DFT results

[r2SCAN] Au5Rh2Ba12 in C2/m: number of 5p electrons per barium atom in filled states = 6.0, barycentre of the filled part of the Ba 5p band referenced to the Fermi energy = -14.31 eV, number of 4d electrons per rhodium atom in filled states = 9.1, barycentre of the filled part of the Rh 4d band referenced to the Fermi energy = -1.76 eV, number of 5d electrons per gold atom in filled states = 9.8, barycentre of the filled part of the Au 5d band referenced to the Fermi energy = -4.73 eV
[r2SCAN] Ga2FeLa8 in C2/m: number of 5d electrons per lanthanum atom in filled states = 2.3, barycentre of the filled part of the La 5d band referenced to the Fermi energy = -1.26 eV, number of 4f electrons per lanthanum atom in filled states = 0.1, barycentre of the filled part of the La 4f band referenced to the Fermi energy = -0.86 eV, number of 3d electrons per iron atom in filled states = 6.7, barycentre of the filled part of the Fe 3d band referenced to the Fermi energy = -2.10 eV
[r2SCAN+U] PuIn2TlCl6 in P2_1/c: number of 6s electrons per thallium atom in filled states = 1.9, DOS-weighted average of E − E_VBM over occupied Tl 6s states = -4.09 eV, number of 6p electrons per thallium atom in filled states = 0.7, number of 5s electrons per indium atom in filled states = 1.9, DOS-weighted average of E − E_VBM over occupied In 5s states = -2.20 eV, number of 5p electrons per indium atom in filled states = 0.7
[r2SCAN] hcp Tc in P6_3/mmc: number of 4d electrons per technetium atom in filled states = 6.1, barycentre of the filled part of the Tc 4d band referenced to the Fermi energy = -2.65 eV
[r2SCAN] Ga2Ni2Ti in Pmmn: number of 3d electrons per titanium atom in filled states = 2.9, barycentre of the filled part of the Ti 3d band referenced to the Fermi energy = -2.19 eV, number of 3d electrons per nickel atom in filled states = 8.8, barycentre of the filled part of the Ni 3d band referenced to the Fermi energy = -2.34 eV, number of 4s electrons per gallium atom in filled states = 1.2, barycentre of the filled part of the Ga 4s band referenced to the Fermi energy = -6.91 eV
[r2SCAN] EuNpO4(OH)·H2O in P-1: number of 5d electrons per europium atom in filled states = 1.0, barycentre of the filled part of the Eu 5d band referenced to the Fermi energy = -3.59 eV, number of 4f electrons per europium atom in filled states = 6.2, barycentre of the filled part of the Eu 4f band referenced to the Fermi energy = -1.17 eV, number of 6d electrons per neptunium atom in filled states = 1.6, barycentre of the filled part of the Np 6d band referenced to the Fermi energy = -4.00 eV
[r2SCAN] TaZr3C4 in Pm-3m: number of 4d electrons per zirconium atom in filled states = 2.8, number of 5d electrons per tantalum atom in filled states = 3.5, number of 2p electrons per carbon atom in filled states = 3.3, barycentre of the filled part of the C 2p band referenced to the Fermi energy = -3.41 eV
[r2SCAN] NbZr in Pmmn: number of 4d electrons per zirconium atom in filled states = 3.0, barycentre of the filled part of the Zr 4d band referenced to the Fermi energy = -1.42 eV, number of 4d electrons per niobium atom in filled states = 4.3, barycentre of the filled part of the Nb 4d band referenced to the Fermi energy = -1.55 eV
[r2SCAN] PdRbH2 in Cmcm: number of 4p electrons per rubidium atom in filled states = 6.0, barycentre of the filled part of the Rb 4p band referenced to the Fermi energy = -12.86 eV, number of 4d electrons per palladium atom in filled states = 9.4, barycentre of the filled part of the Pd 4d band referenced to the Fermi energy = -3.11 eV, number of 1s electrons per hydrogen atom in filled states = 1.2, barycentre of the filled part of the H 1s band referenced to the Fermi energy = -5.44 eV
[r2SCAN] SnCr4AgSe8 in F-43m: number of 5p electrons per tin atom in filled states = 1.9, number of 4p electrons per selenium atom in filled states = 4.6, barycentre of the filled part of the Se 4p band referenced to the Fermi energy = -3.65 eV
[r2SCAN+U] NiZnP4O12 in C2/c: number of 2p electrons per oxygen atom in filled states = 5.1, DOS-weighted average of E − E_VBM over occupied O 2p states = -3.26 eV
[r2SCAN] Ho3NSe3 in C2/c: number of 5d electrons per holmium atom in filled states = 1.6, DOS-weighted average of E − E_VBM over occupied Ho 5d states = -2.28 eV, number of 2p electrons per nitrogen atom in filled states = 4.1, DOS-weighted average of E − E_VBM over occupied N 2p states = -1.82 eV, number of 4p electrons per selenium atom in filled states = 4.7, DOS-weighted average of E − E_VBM over occupied Se 4p states = -2.05 eV
[r2SCAN] Ga4Ir2NiCa in R-3m: number of 3d electrons per nickel atom in filled states = 8.9, barycentre of the filled part of the Ni 3d band referenced to the Fermi energy = -2.16 eV, number of 5d electrons per iridium atom in filled states = 8.1, barycentre of the filled part of the Ir 5d band referenced to the Fermi energy = -3.05 eV, number of 4s electrons per gallium atom in filled states = 1.2, barycentre of the filled part of the Ga 4s band referenced to the Fermi energy = -7.14 eV
[r2SCAN+rVV10] C14H14CuN2O6 in P-1: number of 2p electrons per nitrogen atom in filled states = 3.4, DOS-weighted average of E − E_VBM over occupied N 2p states = -5.63 eV, number of 1s electrons per hydrogen atom in filled states = 0.6, DOS-weighted average of E − E_VBM over occupied H 1s states = -6.58 eV, number of 3d electrons per copper atom in filled states = 9.3, DOS-weighted average of E − E_VBM over occupied Cu 3d states = -2.40 eV
[r2SCAN+rVV10] C17H14N2O3 in P-1: number of 2p electrons per carbon atom in filled states = 2.7, DOS-weighted average of E − E_VBM over occupied C 2p states = -5.23 eV, number of 1s electrons per hydrogen atom in filled states = 0.7, DOS-weighted average of E − E_VBM over occupied H 1s states = -6.42 eV, number of 2p electrons per oxygen atom in filled states = 4.7, DOS-weighted average of E − E_VBM over occupied O 2p states = -4.23 eV
[r2SCAN+rVV10] SnFrBr3 in Pm-3m: number of 5s electrons per tin atom in filled states = 1.9, DOS-weighted average of E − E_VBM over occupied Sn 5s states = -6.66 eV, number of 5p electrons per tin atom in filled states = 1.6, number of 4p electrons per bromine atom in filled states = 5.5, DOS-weighted average of E − E_VBM over occupied Br 4p states = -3.98 eV
[r2SCAN+rVV10] C10H18CuN6S2 in P-1: number of 3d electrons per copper atom in filled states = 9.4, DOS-weighted average of E − E_VBM over occupied Cu 3d states = -3.03 eV, number of 2p electrons per carbon atom in filled states = 2.8, DOS-weighted average of E − E_VBM over occupied C 2p states = -6.36 eV, number of 2p electrons per nitrogen atom in filled states = 3.2, DOS-weighted average of E − E_VBM over occupied N 2p states = -5.45 eV
[r2SCAN] Al3GaZr3 in C2/m: number of 3p electrons per aluminum atom in filled states = 2.3, barycentre of the filled part of the Al 3p band referenced to the Fermi energy = -2.50 eV
[r2SCAN+U] CoBiLi4O6 in C2: number of 6s electrons per bismuth atom in filled states = 1.0, DOS-weighted average of E − E_VBM over occupied Bi 6s states = -8.85 eV, number of 6p electrons per bismuth atom in filled states = 1.1, DOS-weighted average of E − E_VBM over occupied Bi 6p states = -4.34 eV, number of 3d electrons per cobalt atom in filled states = 7.2, DOS-weighted average of E − E_VBM over occupied Co 3d states = -1.72 eV
[r2SCAN] Ti2S in Pnnm: number of 3d electrons per titanium atom in filled states = 3.1, barycentre of the filled part of the Ti 3d band referenced to the Fermi energy = -1.80 eV, number of 3p electrons per sulfur atom in filled states = 4.5, barycentre of the filled part of the S 3p band referenced to the Fermi energy = -6.09 eV
[r2SCAN+rVV10] SnSr2S4 in P2_1/c: number of 5s electrons per tin atom in filled states = 1.2, DOS-weighted average of E − E_VBM over occupied Sn 5s states = -8.29 eV, number of 5p electrons per tin atom in filled states = 2.1, number of 3p electrons per sulfur atom in filled states = 5.0, DOS-weighted average of E − E_VBM over occupied S 3p states = -1.77 eV
[r2SCAN] NbO2 in Pbca: number of 4d electrons per niobium atom in filled states = 2.8, barycentre of the filled part of the Nb 4d band referenced to the Fermi energy = -5.45 eV, number of 2p electrons per oxygen atom in filled states = 4.9, barycentre of the filled part of the O 2p band referenced to the Fermi energy = -6.22 eV
[r2SCAN] Ga3LaGe in Cmcm: number of 4p electrons per gallium atom in filled states = 2.0, barycentre of the filled part of the Ga 4p band referenced to the Fermi energy = -4.07 eV, number of 4s electrons per germanium atom in filled states = 1.3, barycentre of the filled part of the Ge 4s band referenced to the Fermi energy = -8.44 eV, number of 4p electrons per germanium atom in filled states = 2.7, barycentre of the filled part of the Ge 4p band referenced to the Fermi energy = -3.32 eV
[r2SCAN+rVV10] LaCaNaCl6 in P-31c: number of 5d electrons per lanthanum atom in filled states = 1.5, number of 4f electrons per lanthanum atom in filled states = 0.2, DOS-weighted average of E − E_VBM over occupied La 4f states = -0.77 eV, number of 3p electrons per chlorine atom in filled states = 5.6, DOS-weighted average of E − E_VBM over occupied Cl 3p states = -1.10 eV